Task: estimate the DFT (r2SCAN) result for UNi4In (F-43m).
Answer: CIELAB lightness 77, CIELAB a* -1, b* coordinate in CIELAB colour space -1 and chroma in the CIE L*a*b* colour space 2

Task: estimate the DFT (r2SCAN) result for LaPd<sub>3</sub>Ge (#63).
Answer: bulk modulus K 121 GPa

Task: estimate the DFT (r2SCAN) result for Mg<sub>3</sub>HgO<sub>4</sub> (#31).
Answer: one-dimensional r.m.s. amplitude of vibration of magnesium atoms at 0 K 0.051 angstrom, one-dimensional r.m.s. amplitude of vibration of mercury atoms at 0 K 0.038 angstrom and one-dimensional r.m.s. amplitude of vibration of oxygen atoms at 0 K 0.056 angstrom

Task: estimate the DFT (PBEsol) result for MgZn2SeTe2 (P3m1) (remark: without LO-TO splitting).
Answer: highest optical phonon frequency at Γ 310 cm⁻¹

Q: What does r²SCAN+rVV10 with HSE06 band edges give for Ni on Pa's site in RbPaS3 (Pm-3m)?
A: The unpaired-spin count for q = -3 is 2.

Task: estimate the DFT (r2SCAN) result for BaFeIrAs<sub>2</sub> (#119).
Answer: density 8.34 g/cm3

Task: estimate the DFT (r2SCAN) result for Pt<sub>8</sub>Zn<sub>2</sub>Sb (#12).
Answer: zz component of the Zn electric-field-gradient tensor in its principal axis system -2.98 ×10²¹ V/m², Zn-site field-gradient asymmetry parameter 0.33, Zn quadrupolar coupling constant C<sub>Q</sub> (absolute value) 8.79 MHz, highest pure quadrupole resonance frequency of zinc 2.58 MHz, zz component of the Sb electric-field-gradient tensor in its principal axis system -13.6 ×10²¹ V/m² and Sb-site field-gradient asymmetry parameter 0.40

Q: What does r²SCAN+D3(BJ) give for AgH4MoNO4 (I-4)?
A: The volume per atom is 12.6 Å³ per atom.